formula; symmetry; case; functional; remark; result; observed
CsAgCdSe2; I-4m2; -; RS-DDH; -; theoretical bandgap 1.82 eV; -
tetragonal B7NP6; #119; +3% biaxial strain in the (001) plane; DFT-r2SCAN; -; "cell length a 3.224 Å; c-axis length 30.43 Å; calculated density 2.893 g cm⁻³; mean nearest-neighbour (NN) spacing 1.936 Å; d_min(B–first shell) 1.823 Å; largest B–ligand distance in the first coordination shell 1.969 Å"; -
Cu2CdSnTeS3; Cm; -; HISS; -; theoretical bandgap 1.49 eV; -
hexagonal lithium borocarbide (LiBC); #194; at 300 K; DFT-r2SCAN; -; "median speed of the phonons responsible for heat conduction along the easiest heat-flow direction 8.7 km s⁻¹; median phonon scattering time for heat-carrying modes in the direction of best heat conduction 6.4 ps"; -
rhombohedral Sn2Te3; #166; -; r²SCAN+rVV10; -; layer exfoliation energy 22.7 meV/Å^2; -
stannite CZGS; #121; S 2p3/2 core level; DFT-HSE06; -; EB referred to the valence-band maximum (VBM) 161.55 eV; -
monoclinic Sr2Ag2ZrS5; #12; -; DFT-r2SCAN; -; "band gap pressure coefficient -40.3 meV/GPa; theoretical change in band gap per unit volumetric strain 2.69 eV; theoretical change in the smallest direct energy gap per unit volumetric strain 1.92 eV; bulk modulus 66.8 GPa"; -
Na2AgCl3; Immm; +1% biaxial strain in the (001) plane; PET-OMat-S+D3(BJ) (machine-learned potential); -; cell volume per atom 21.6 Å³ per atom; -
BaIBr; F-43m; -; vdW-DF; -; cell volume per atom 44.3 Å³ per atom; -
orthorhombic ordered ZnSe0.5S0.5; #26; -; DFT-PBEsol; -; effective mass of electrons 0.13 mₑ; -
LiThNS; R-3m; -; PET-MAD-S 1.6 (machine-learned potential); -; cell volume per atom 17.8 Å³ per atom; -
Ti2Co4Ga3; P-3m1; -; DFT-r2SCAN; metallic, and in good metals electrons carry most of the heat; "bulk-to-shear modulus ratio 2.40; longitudinal elastic wave velocity (vl) 5.59 km s⁻¹; shear sound velocity 2.90 km s⁻¹; average sound speed v_avg 3.24 km s⁻¹; Debye temperature (ΘD) 412 K; minimum lattice thermal conductivity 1.2 W/m·K"; -
monoclinic BaZr2F10; #15; -; DFT-r2SCAN; -; "E_above_hull 14 meV atom⁻¹; cohesive energy 5.82 eV atom⁻¹; calculated density 4.24 g cm⁻³"; BaZr2F10 (β): density = 4.35 g/cm³
Y4SnPS2; P2/m; -; DFT-r2SCAN; -; "volume-normalised absorption cross-section of a small spherical particle in water over 400–700 nm 16 μm²/μm³; volume-normalised absorption cross-section of a small spherical particle in water over 700–1350 nm 10 μm²/μm³"; -
trigonal potassium nickel(IV) periodate (KNiIO6); #149; electron carriers; HSE06 + SOC; -; "300 K Seebeck coefficient when doped to 1e+18 carriers per cubic centimeter -743 μV/K; 300 K Seebeck coefficient when doped to 1e+19 carriers per cubic centimeter -545 μV/K; 300 K Seebeck coefficient when doped to 1e+20 carriers per cubic centimeter -348 μV/K; 300 K Seebeck coefficient when doped to 1e+21 carriers per cubic centimeter -160 μV/K"; -
triclinic C18H8B2N4S4; #2; -; r²SCAN+rVV10; -; "C24 -14.4 GPa; C25 -2.9 GPa; C26 2.2 GPa; C34 -1.9 GPa; C35 1.0 GPa; C36 1.1 GPa"; -
Hf; P63/mmc; -; DFT-r2SCAN; -; "interband imaginary permittivity ε″ at 0.5 eV 49; interband imaginary permittivity ε″ at 0.75 eV 46; interband imaginary permittivity ε″ at 1 eV 39; interband imaginary permittivity ε″ at 1.25 eV 35; interband imaginary permittivity ε″ at 1.5 eV 24; interband imaginary permittivity ε″ at 2 eV 14"; -
K3AlSb2; Ibam; -; r²SCAN+rVV10 shifted to the HSE06 gap; -; "long-wavelength limit of the optical refractive index n∞ 2.61; electronic contribution to the dielectric constant 6.82; RI at 589 nm 3.22; optical birefringence (λ → ∞) 0.153; birefringence Δn at 589 nm 0.268; E_onset (direct absorption, α = 1/μm) 1.83 eV"; -
Ru0.233Fe0.767Si; #221; configurationally random alloy; DFT-r2SCAN; -; formation energy from the elements -0.32 eV atom⁻¹; -
orthorhombic MgCdPtO4; #74; -; DFT-PBEsol; -; cell volume per atom 12.1 Å³ per atom; -
KYIn2Cl6; R3; -; PET-OMAD-S (machine-learned potential); -; bulk modulus B0 16 GPa; -
orthorhombic Ba2Al3Ge; #25; -; DFT-r2SCAN; -; "EFG tensor eigenvalue Vzz for Ge 1.83 ×10²¹ V/m²; (Vxx − Vyy)/Vzz at the Ge site 0.31; magnitude of CQ(Ge) 8.65 MHz; highest pure quadrupole resonance frequency of germanium 1.43 MHz"; -
tetragonal Ti4N5; #87; -; DFT-r2SCAN; -; bulk modulus B0 237 GPa; -
orthorhombic SrCuCo2F8; #65; -; PBEsol+SOC; -; "maximum local spin moment 2.756 μ_B; largest magnitude of the atomic orbital moment μL 0.200 μ_B"; -
monoclinic W3TaN4; #6; -; HISS+SOC; -; average DOS within approximately ±0.2 eV of the Fermi level 0.356 states/eV per atom; -
trigonal TiMo3S6Te2; #156; -; rVV10; without LO-TO splitting; highest phonon wavenumber at q = 0 (without LO–TO splitting) 417 cm⁻¹; -
tetragonal Ti4Sn2N; #139; -; DFT-r2SCAN; metallic, and in good metals electrons carry most of the heat; "bulk-to-shear modulus ratio 3.10; longitudinal elastic wave velocity (vl) 5.35 km s⁻¹; shear sound velocity 2.54 km s⁻¹; average sound speed v_avg 2.86 km s⁻¹; Debye temperature (ΘD) 331 K; minimum lattice thermal conductivity 0.88 W/m·K"; -
MgP4; P21/c; Mg migration by the interstitial mechanism, charge: 2, path: the easiest; HSE06 on a learned potential's paths; -; migration energy ΔEm 0.55 eV; -
orthorhombic Li2HgGeS2Se2; #42; -; PET-MAD-S 1.6 (machine-learned potential); -; cell volume per atom 23.0 Å³ per atom; -
Fd-3m Fe3O4(100) on I41/amd ThCl4(001); -; -; r²SCAN+rVV10; -; "shortest interatomic distance across the interface 2.25 Å; interface dipole Δ -0.394 eV"; -
triclinic CdIn2SeTe3; #1; -; DFT-PBEsol; -; formation energy from the elements -0.37 eV atom⁻¹; -
orthorhombic Cs3ScBi2; #72; -; r²SCAN+rVV10; -; "EFG tensor eigenvalue Vzz for Sc -1.86 ×10²¹ V/m²; (Vxx − Vyy)/Vzz at the Sc site 0.49; magnitude of CQ(Sc) 9.92 MHz; highest pure quadrupole resonance frequency of scandium 2.07 MHz; EFG tensor eigenvalue Vzz for Bi 13.9 ×10²¹ V/m²; (Vxx − Vyy)/Vzz at the Bi site 0.43"; -